Calculated properties

Task: estimate the DFT (r2SCAN) result for lanthanum(III) molybdate (La₂Mo₃O₁₂) [P4̄2₁m] (remark: signs depend on the cell's orientation).
Answer: lattice-mediated part of the Pockels coefficient r63 -2.71 pm/V and lattice-mediated part of the Pockels coefficient r41 -2.50 pm/V

Q: What does DFT (r2SCAN) give for Cu₃VSeS₃ [R3m] (remark: signs depend on the cell's orientation)?
A: The lattice-mediated part of the Pockels coefficient r13 is -0.02 pm/V, the lattice-mediated part of the Pockels coefficient r51 is -0.18 pm/V, the lattice-mediated part of the Pockels coefficient r33 is 0.22 pm/V and the lattice-mediated part of the Pockels coefficient r22 is -0.13 pm/V.